Calculated properties

| crystal | space group | method | result |
|---|---|---|---|
| Al | R-3m | PET-OMAD-S (machine-learned potential) | unit-cell volume (hexagonal axes) 830.9 Å³; number of atoms in the cell 36 |
| Hf2SnO | Fdd2 | GGA-PBEsol | unit-cell volume (Z = 8) 570.1 Å³ |
| ZrTe | P-6m2 | r²SCAN+rVV10 | unit-cell volume 47.98 Å³; number of atoms in the cell 2 |
| Sc₂TiPt₃ | No. 71 | GGA-PBEsol | unit-cell volume 206.5 Å³; number of atoms in the cell 12; volume per atom 17.21 Å³ |
| Co2Ga3 | P-3m1 | AM05 | unit-cell volume 66.17 Å³; number of formula units Z 1 |
| CuMnGaO₄ | No. 91 | r²SCAN+U | unit-cell volume 288.4 Å³; number of atoms in the cell 28; volume per atom 10.30 Å³ |
| Rb₃NbSe₃Te | No. 9 | HSE | unit-cell volume (32 atoms) 1246 Å³ |
| SnPtSe4 | Imma | GGA-PBEsol | unit-cell volume 600.1 Å³; number of formula units Z 4 |
| ZrVB4 | Immm | HISS | unit-cell volume 107.2 Å³; number of atoms in the cell 12; volume per atom 8.933 Å³ |
| elpasolite Cs2NaYF6 | Fm-3m | revPBE | unit-cell volume (40 atoms) 830.5 Å³ |
| BaRhIn₃ | No. 62 | r²SCAN | unit-cell volume (20 atoms) 517.0 Å³; volume per atom 25.85 Å³ |
| SnSi₂O₆ | No. 21 | MACE-MPA-0+D3(BJ) (machine-learned potential) | unit-cell volume 292.2 Å³; number of atoms in the cell 18 |
| inverse perovskite Ba₃PbO | No. 221 | GGA-PBEsol | unit-cell volume (5 atoms) 160.7 Å³; volume per atom 32.15 Å³ |
| CsIn₅S₈ | No. 12 | r²SCAN | unit-cell volume 684.3 Å³; number of atoms in the cell 28; volume per atom 24.44 Å³ |
| Y₃Ga₂Si₂ | No. 12 | r²SCAN | unit-cell volume 302.4 Å³; number of atoms in the cell 14 |
| Cs₃InAs₂ | No. 14 | r²SCAN+rVV10 | unit-cell volume 984.5 Å³; number of formula units Z 4; volume per atom 41.02 Å³ |
| half-Heusler YNiBi | No. 216 | r²SCAN | unit-cell volume (Z = 4) 268.3 Å³ |
| LiBaSeH | No. 129 | mBEEF | unit-cell volume 189.8 Å³; number of atoms in the cell 8; volume per atom 23.72 Å³ |
| Ti₃Mo₃CN₅ | No. 156 | MACE-MPA-0 (machine-learned potential) | unit-cell volume (12 atoms) 119.7 Å³ |
| RbKNaSb | No. 186 | r²SCAN | unit-cell volume 317.0 Å³; number of atoms in the cell 8 |
| NaLu₂AuO₄ | No. 164 | r²SCAN | unit-cell volume (8 atoms) 114.2 Å³ |
| beta-rubidium silanide | - | r²SCAN | unit-cell volume 183.2 Å³; number of atoms in the cell 10; volume per atom 18.32 Å³ |
| Cu₂Ga₂Se₃S | No. 5 | HSE | unit-cell volume 341.0 Å³; number of formula units Z 2; volume per atom 21.31 Å³ |
| Mg₂Al₃GaTe₈ | No. 5 | HSE | unit-cell volume (28 atoms) 916.3 Å³ |